Computed values

Calculations on NbO(PO₄) (Pna2₁, #33) with r2SCAN meta-GGA yield a single-axis rms displacement u_rms (Nb, 0 K) of 0.033 Å, a single-axis rms displacement u_rms (P, 0 K) of 0.038 Å and a single-axis rms displacement u_rms (O, 0 K) of 0.063 Å.
With r2SCAN meta-GGA, we obtain for KPr(SeO₄)₂ (P2₁/c, #14) a single-axis rms displacement u_rms (K, 0 K) of 0.063 Å, a single-axis rms displacement u_rms (Pr, 0 K) of 0.034 Å, a single-axis rms displacement u_rms (Se, 0 K) of 0.037 Å and a single-axis rms displacement u_rms (O, 0 K) of 0.065 Å.
Calculations on BeP₂ (C2/c, #15) with r2SCAN meta-GGA yield a single-axis rms displacement u_rms (Be, 0 K) of 0.064 Å and a single-axis rms displacement u_rms (P, 0 K) of 0.046 Å.
With r2SCAN+rVV10, we obtain for Ca₂MgBi₂ (Cmc2₁, #36) a single-axis rms displacement u_rms (Ca, 0 K) of 0.059 Å, a single-axis rms displacement u_rms (Mg, 0 K) of 0.062 Å and a single-axis rms displacement u_rms (Bi, 0 K) of 0.038 Å.